alpha-tin monosulfide was studied in r2SCAN+SOC (remark: The undoped crystal's own electrons and holes change the coefficient by 10 μV/K or more up to 10¹⁸ per cm³ at 600 K and up to 10¹⁹ at 900 K, and the second set's often at heavier doping and lower temperature too. Those values hang on the gap, and on giving electrons and holes the same relaxation time. r2SCAN usually makes a gap too narrow. HSE06 gives these bands a gap of 0.66 eV), where its Seebeck tensor component S_aa at 300 K without doping equals -69 μV/K, its Seebeck tensor component S_aa at 600 K without doping equals -34 μV/K, its Seebeck tensor component S_aa at 900 K without doping equals -24 μV/K, its Seebeck coefficient S_b of the undoped material at 300 K equals 300 μV/K, its Seebeck coefficient S_b of the undoped material at 600 K equals 183 μV/K and its Seebeck coefficient S_b of the undoped material at 900 K equals 138 μV/K.
TiN (titanium nitride) was studied in r2SCAN meta-GGA, where its one-dimensional rms displacement of Ti atoms at 298 K equals 0.057 Å and its one-dimensional rms displacement of N atoms at 298 K equals 0.057 Å.
V₃Mo₂Mn (#65) was studied in r2SCAN meta-GGA, where its mean atomic volume equals 14 A^3/atom.
Ca2As3PN8 (P1) was studied in r2SCAN+D4 (remark: doubtful: it includes the strain energy of another functional's geometry), where its ΔH_mix relative to CaP₂N₄ (Cc) and CaAs₂N₄ (Cc) equals 11.9 meV/atom.
Mg₅Ga₄Bi (#123) was studied in r2SCAN meta-GGA, where its position of the reflectivity dip equals 500 nm and its reflectance at the dip equals 47 %.
Within r2SCAN meta-GGA, Hf₂RhAu (#12) is found to have a V_zz at the Rh nucleus of 10.6 ×10²¹ V/m² and a Rh quadrupolar asymmetry parameter η_Q of 0.58.
amorphous Fe86P14 was studied in r2SCAN meta-GGA (remark: a learned potential made the glass; some cells are partly ordered; this method failed its lab check), where its phonon contribution to the thermal conductivity at 300 K equals 0.92 W/m·K.
eta-Mn3N2 (I4/mmm) was studied in PBEsol+SOC, where its total magnetic moment per atom equals 0.0 Bohr magnetons per atom.
Within r2SCAN meta-GGA, Sr₃Pd (#62) is found to have a PDOS(E_F) of strontium 4d orbitals per eV per atom of Sr of 0.54 and a PDOS(E_F) of palladium 4d orbitals per eV per atom of Pd of 0.064.
Within r2SCAN meta-GGA, CaY₂InN (#123) is found to have a reflectance at a wavelength of 450 nm of 46 %, a reflectance at a wavelength of 550 nm of 47 %, a reflectance at a wavelength of 633 nm of 42 % and a reflectance at a wavelength of 650 nm of 41 %.
Within r2SCAN with HSE06 band edges, a Zn-on-Cu antisite in Ca₃Cu₂Zn₂As₄ (#164) is found to have a (+1/0) level relative to the valence band maximum of 0.64 eV and a (+1/0) level's depth below the conduction band minimum of 0.03 eV.
Electrons in the conduction band of AgAlSe₂ (silver aluminium selenide) (#115) was studied in HSE06+SOC, where its S at carrier concentration 1e+18 cm⁻³ and T = 300 K equals -269 μV/K, its S at carrier concentration 1e+19 cm⁻³ and T = 300 K equals -103 μV/K and its S at carrier concentration 1e+20 cm⁻³ and T = 300 K equals -27 μV/K.
a ZrTe(101̄1)/hexagonal GaN(101̄0) junction, lattice match 2 was studied in r2SCAN+rVV10 (remark: this method failed a lab check: work of separation), where its interfacial work of separation equals 2.46 J/m2.
Rb2Be2Si2O7 (Pnn2) was studied in r2SCAN meta-GGA, where its second-order elastic constant C11 equals 152 GPa, its second-order elastic constant C12 equals 38.4 GPa, its second-order elastic constant C13 equals 22.2 GPa, its second-order elastic constant C22 equals 55.8 GPa, its second-order elastic constant C23 equals 35.3 GPa and its second-order elastic constant C33 equals 139 GPa.
Within HSE06 hybrid DFT, Ta₅N₆ (#193) is found to have a calculated E_gap of 0.0 eV.
Within r2SCAN meta-GGA, La₄RuIr (#65) is found to have an average volume of lanthanum atoms by Bader partitioning of 30.5 Å^3, an average volume of ruthenium atoms by Bader partitioning of 36.6 Å^3 and an average volume of iridium atoms by Bader partitioning of 38.7 Å^3.